First-principles data

Formula & Space group & Theory & Result \\
\hline
monoclinic NiTa₂Se₇ & #12 & r2SCAN+rVV10 & layer thickness between outermost nuclei 5.94 Å; layer spacing in the crystal 6.63 Å; shortest contact between layers 3.32 Å \\
tetragonal FeNiTe₂ & #115 & r2SCAN+rVV10 & layer thickness between outermost nuclei 3.45 Å; layer strain when freed -0.4 %; layer spacing in the crystal 6.24 Å; shortest contact between layers 3.90 Å \\
LaVSe4 & P-1 & r2SCAN+rVV10 & layer thickness between outermost nuclei 5.77 Å; layer spacing in the crystal 7.19 Å; shortest contact between layers 3.59 Å \\
orthorhombic niobium triselenide & #63 & r2SCAN+rVV10 & layer thickness between outermost nuclei 6.16 Å; layer spacing in the crystal 9.38 Å; shortest contact between layers 3.68 Å \\
trigonal InGeTe₃ & #162 & r2SCAN+rVV10 & layer thickness between outermost nuclei 3.79 Å; layer strain when freed 0.0 %; layer spacing in the crystal 7.22 Å; shortest contact between layers 4.05 Å \\
trigonal GaYI & #164 & r2SCAN+rVV10 & layer thickness between outermost nuclei 8.04 Å; layer strain when freed 0.0 %; layer spacing in the crystal 11.46 Å; shortest contact between layers 4.19 Å \\
Nb3Te4S2 & C2/m & r2SCAN+rVV10 & layer thickness between outermost nuclei 4.00 Å; layer spacing in the crystal 6.58 Å; shortest contact between layers 3.47 Å \\